DFT results

[r2SCAN with HSE06 band edges] tetragonal Ba3Sn2O7 (I4/mmm), O vacancy defect, site 2b at 0 0 0.5 (remark: further charges may be stable): double donor level (2+/+) above Ev = 2.60 eV, double donor level (2+/+) below Ec = 0.94 eV, donor level (+/0) above Ev = 2.70 eV, donor level (+/0) below Ec = 0.84 eV
[DFT-HSE06] tetragonal CZTSe (I-42m), Cu vacancy defect: acceptor level (0/-) above Ev = 0.05 eV, acceptor level (0/-) below Ec = 0.56 eV
[r2SCAN with HSE06 band edges] monoclinic ordered Sc0.125Al0.875N (Cm), Cr substituting for Sc: acceptor level (0/-) above Ev = 4.15 eV, acceptor level (0/-) below Ec = 1.20 eV, double acceptor level (-/2-) above Ev = 5.18 eV, double acceptor level (-/2-) below Ec = 0.17 eV
[r2SCAN+rVV10 with HSE06 band edges] tetragonal copper(I) tetrabromoaluminate (P-42c), H interstitial defect: donor level (+/0) above Ev = 1.04 eV, donor level (+/0) below Ec = 2.95 eV, acceptor level (0/-) above Ev = 1.89 eV, acceptor level (0/-) below Ec = 2.10 eV
[DFT-HSE06] monoclinic calcium metaphosphate (Cc), F substituting for O, site 4a at 0.16 0.22 0.65: transition level (+/-) above Ev = 4.50 eV, transition level (+/-) below Ec = 3.19 eV
[DD-RSH-CAM] orthorhombic Ba3Al2F12 (Pnnm), H interstitial defect: transition level (+/-) above Ev = 9.00 eV, transition level (+/-) below Ec = 4.00 eV
[r2SCAN with HSE06 band edges] monoclinic ZnTi(BO3)2 (P21/c), Si substituting for B (remark: further charges may be stable): donor level (+/0) above Ev = 3.34 eV, donor level (+/0) below Ec = 1.05 eV
[DFT-HSE06] monoclinic ordered Hf0.5Ti0.5O2 (P2/c), Nb substituting for Hf (remark: further charges may be stable): donor level (+/0) above Ev = 3.27 eV, donor level (+/0) below Ec = 1.56 eV
[DFT-HSE06] haidingerite (CaHAsO4·H2O), F substituting for O, site 8d at 0.11 0.01 0.66: transition level (+/-) above Ev = 3.91 eV, transition level (+/-) below Ec = 2.36 eV
[DFT-HSE06] zinc telluride, Mo interstitial defect: triple donor level (3+/2+) above Ev = 0.16 eV, triple donor level (3+/2+) below Ec = 2.16 eV, double donor level (2+/+) above Ev = 0.79 eV, double donor level (2+/+) below Ec = 1.53 eV, donor level (+/0) above Ev = 1.44 eV, donor level (+/0) below Ec = 0.88 eV
[r2SCAN with HSE06 band edges] triclinic ordered Hf0.875Zr0.125O2 (P-1), N substituting for O, site 2i at 0.39 0.85 0.98 (remark: further charges may be stable): triple donor level (3+/2+) above Ev = 1.17 eV, triple donor level (3+/2+) below Ec = 4.42 eV, double donor level (2+/+) above Ev = 1.21 eV, double donor level (2+/+) below Ec = 4.37 eV, donor level (+/0) above Ev = 1.25 eV, donor level (+/0) below Ec = 4.33 eV
[DD-RSH-CAM] monoclinic IrSiS (P21/c), Br substituting for S (remark: further charges may be stable): donor level (+/0) above Ev = 1.59 eV, donor level (+/0) below Ec = 0.04 eV
[DFT-HSE06] HfSiO4 glass, In substituting for Si, mean over sites (remark: this method failed its lab check; a learned potential made the glass): acceptor level (0/-) above Ev = 1.23 eV, acceptor level (0/-) below Ec = 4.71 eV, double acceptor level (-/2-) above Ev = 4.75 eV, double acceptor level (-/2-) below Ec = 1.19 eV, triple acceptor level (2-/3-) above Ev = 4.40 eV, triple acceptor level (2-/3-) below Ec = 1.54 eV
[r2SCAN+rVV10 with HSE06 band edges] tetragonal ordered GaSb0.75As0.25 (I-42m), Mn substituting for Ga: acceptor level (0/-) above Ev = 0.20 eV, acceptor level (0/-) below Ec = 0.67 eV
[r2SCAN+rVV10 with HSE06 band edges] orthorhombic BiInS3 (Pnma), In vacancy defect (remark: further charges may be stable): transition level (3+/+) above Ev = 0.67 eV, transition level (3+/+) below Ec = 1.51 eV, transition level (+/3-) above Ev = 1.30 eV, transition level (+/3-) below Ec = 0.88 eV
[DD-RSH-CAM] alpha-strontium metasilicate, P substituting for Si, site 4e at 0 0.83 0.25: transition level (+/-) above Ev = 6.94 eV, transition level (+/-) below Ec = 1.99 eV
[r2SCAN with HSE06 band edges] cubic ordered Ga0.25Al0.75P (P-43m), P antisite on the Ga site: double donor level (2+/+) above Ev = 1.14 eV, double donor level (2+/+) below Ec = 1.18 eV, donor level (+/0) above Ev = 1.54 eV, donor level (+/0) below Ec = 0.78 eV, acceptor level (0/-) above Ev = 2.14 eV, acceptor level (0/-) below Ec = 0.18 eV
[DFT-HSE06] Cd2SnGeP4 (I-4), P vacancy: donor level (+/0) above Ev = 0.60 eV, donor level (+/0) below Ec = 0.80 eV, acceptor level (0/-) above Ev = 0.87 eV, acceptor level (0/-) below Ec = 0.53 eV
[DD-RSH-CAM] AgAuO2 (P21/c), O vacancy: acceptor level (0/-) above Ev = 1.53 eV, acceptor level (0/-) below Ec = 0.76 eV, double acceptor level (-/2-) above Ev = 2.05 eV, double acceptor level (-/2-) below Ec = 0.25 eV
[DFT-HSE06] Al7BN8 (Cm), C on N's site, site 2a at 0.42 0 0.67: acceptor level (0/-) above Ev = 1.86 eV, acceptor level (0/-) below Ec = 3.20 eV
[r2SCAN with HSE06 band edges] trigonal cesium hexafluorozirconate (P-3m1), Er substituting for Zr (remark: further charges may be stable; 4f levels left out): acceptor level (0/-) above Ev = 3.39 eV, acceptor level (0/-) below Ec = 5.82 eV
[DD-RSH-CAM] K2Mg2AsP (P4mm), Al on Mg's site: donor level (+/0) above Ev = 2.66 eV, donor level (+/0) below Ec = 0.03 eV
[PBE0] monoclinic IGZO (P2/m), complex formed by Sn substituting for Ga and an In vacancy defect, an ordered alloy (remark: Sn_Ga–v_In(-1) can rearrange into a lower defect; Sn_Ga–v_In(-2) can rearrange into a lower defect; Sn_Ga–v_In can rearrange into a lower defect): double acceptor level (-/2-) above Ev = 1.59 eV
[r2SCAN+rVV10 with HSE06 band edges] rhombohedral K4ZnAs2 (R-3m), H interstitial defect (remark: further charges may be stable): transition level (+/-) above Ev = 0.94 eV, transition level (+/-) below Ec = 0.49 eV
[DD-RSH-CAM] monoclinic Sr2NbN3 (C2/c), native Nb interstitial: donor level (+/0) above Ev = 2.64 eV, donor level (+/0) below Ec = 1.24 eV, acceptor level (0/-) above Ev = 2.99 eV, acceptor level (0/-) below Ec = 0.89 eV
[DD-RSH-CAM] Sr2CaP2 (Ibam), interstitial H: transition level (+/-) above Ev = 1.11 eV, transition level (+/-) below Ec = 1.13 eV
[DFT-HSE06] orthorhombic Mg3Nb2O8 (Cmce), native Nb interstitial: acceptor level (0/-) above Ev = 5.14 eV, acceptor level (0/-) below Ec = 0.97 eV, double acceptor level (-/2-) above Ev = 5.39 eV, double acceptor level (-/2-) below Ec = 0.72 eV, triple acceptor level (2-/3-) above Ev = 5.78 eV, triple acceptor level (2-/3-) below Ec = 0.33 eV
[r2SCAN with HSE06 band edges] fergusonite yttrium niobate, native Y interstitial (remark: further charges may be stable): triple donor level (3+/2+) above Ev = 3.40 eV, triple donor level (3+/2+) below Ec = 1.84 eV
[DFT-HSE06] trigonal DyAl3Cl12 (P3112), Mg substituting for Dy (remark: 4f levels left out): donor level (+/0) above Ev = 0.35 eV, donor level (+/0) below Ec = 5.36 eV, acceptor level (0/-) above Ev = 1.13 eV, acceptor level (0/-) below Ec = 4.58 eV
[r2SCAN+rVV10 with HSE06 band edges] monoclinic MgBe2Te3 (Cc), H interstitial defect: transition level (+/-) above Ev = 0.89 eV, transition level (+/-) below Ec = 1.87 eV
[DFT-r2SCAN] hexagonal La2O3 (P-3m1), vacancy of La next to a vacancy of O (remark: v_La–v_O(-5) may not be converged): transition level (3-/5-) above Ev = 4.42 eV
[DFT-HSE06] huntite-type neodymium gallium borate, H interstitial defect (remark: 4f levels left out): transition level (+/-) above Ev = 4.25 eV, transition level (+/-) below Ec = 2.39 eV